Calculated properties

| Compound | Space group | Method | Average electron effective mass [m₀] |
|---|---|---|---|
| Sr2CeN2Cl2 | I4/mmm | r2SCAN | 24.00 |
| InBAl3N5 | R3m | PBEsol | 0.33 |
| C15H19ClO3 | P-1 | r2SCAN+rVV10 | 12.00 |
| RbTmSiSe4 | P21/m | r2SCAN+rVV10 | 0.72 |
| ScIn2AlN4 | Cmmm | PBEsol | 0.16 |
| H2GaCl5 | P1 | r2SCAN+D3(BJ)-ATM | 0.86 |
| PdC10N2H8Cl4 | P-1 | r2SCAN+rVV10 | 10.00 |
| C6H4BrCu2N5 | Cc | r2SCAN+rVV10 | 5.30 |